## AlB₂N₃ (space group I4̄m2), (001) plane strained biaxially by +1.6%, remaining dimensions unchanged
PBE0@PBE results
theoretical band gap E_g: 5.24 eV